Calculated properties

Q: What does DFT-HSE06 give for W vacancy in 2H-WS2 (P63/mmc) (remark: v_W(-3) may not be converged)?
A: The net spin moment (charge -3) is 1 μB.

Task: estimate the DFT-PBEsol result for trigonal Mg$_5$CdTe$_6$ (P31m, no. 157).
Answer: mean electronic relative permittivity 5.972, long-wavelength refractive index (mean over directions) 2.444 and birefringence (extraordinary less ordinary index) 0.023

Task: estimate the DD-PBE0 result for trigonal Cs$_6$OSe$_2$ (P-3m1, no. 164).
Answer: theoretical smallest direct gap 3.571 eV

Q: What does DFT-HSE06 give for Cs3Dy2TmSe6 (C2/m) (remark: 4f levels left out)?
A: The theoretical least direct gap is 3.05 eV.

Q: What does HSE06 with spin–orbit coupling give for holes in orthorhombic antiperovskite Ca$_3$GeO (Pnma, no. 62)?
A: The highest power factor over relaxation time (600 K) is 21 ×10¹⁰ W/(m K² s) and the highest power factor over relaxation time (900 K) is 40 ×10¹⁰ W/(m K² s).

Task: estimate the DFT-r2SCAN result for tetragonal CaAu$_3$Si (I4mm, no. 107).
Answer: energy of formation -0.5 eV per atom

Task: estimate the r2SCAN+rVV10 result for tetragonal SrCuBi$_2$ (I4/mmm, no. 139).
Answer: nearest neighbours (Cu–Bi) 2.71 Å, nearest neighbours (Bi–Bi) 3.24 Å and nearest neighbours (Sr–Cu) 3.41 Å

Q: What does DFT-HSE06 give for triclinic As$_2$S$_5$ (P-1, no. 2)?
A: The theoretical band gap is 2.4 eV.
In experiments on As2S5 (amorphous), the optical gap is 2.2 eV (optical absorption edge).

Task: estimate the r2SCAN+U result for triclinic AgCu$_2$MgO$_2$(SeO$_4$)$_2$ (P1, no. 1).
Answer: energy of formation -0.9 eV per atom

Task: estimate the DFT-r2SCAN result for tetragonal CuBe$_2$GaS$_4$ (I-4, no. 82).
Answer: bulk modulus 93 GPa

Task: estimate the DFT-r2SCAN result for monoclinic Zn$_2$InO$_2$(PO$_4$) (C2/c, no. 15).
Answer: mean Bader charge (Zn) 1.37 e, mean Bader charge (In) 2.02 e, mean Bader charge (P) 3.88 e and mean Bader charge (O) -1.44 e

Task: estimate the DFT-r2SCAN result for monoclinic CuIn$_5$S$_8$ (C2, no. 5).
Answer: rms displacement along one axis at 298 K (Cu) 0.146 Å, rms displacement along one axis at 298 K (In) 0.118 Å and rms displacement along one axis at 298 K (S) 0.118 Å

Q: What does r2SCAN+D3(BJ) give for monoclinic TeSO$_4$ (C2/c, no. 15) (external pressure of 2 GPa)?
A: The hole mass (harmonic mean over directions) is 2.693 m_e.

Task: estimate the AM05 result for tetragonal Al$_2$GeS (I-42d, no. 122) (-0.5% biaxial strain parallel to (110)).
Answer: theoretical band gap 1.1 eV

Task: estimate the DFT-r2SCAN result for monoclinic Ba$_2$NbO(PO$_4$)$_2$F (P2$_1$, no. 4).
Answer: highest polar longitudinal frequency 1176 cm-1

Q: What does DFT-r2SCAN give for cubic Mn$_2$CoAl (F-43m, no. 216) (-3% biaxial strain parallel to (110))?
A: The strain normal to the (110) plane is 1.966 %.